Q: What does r2SCAN+rVV10 give for CsBiHgBr6 in P312, #149?
A: The electron effective mass is 1.00 electron masses.

Task: estimate the DFT (PBEsol) result for CaZrN2O8 in P-3, #147 (remark: doubtful: two programs disagree under PBEsol).
Answer: electron effective mass 4.18 electron masses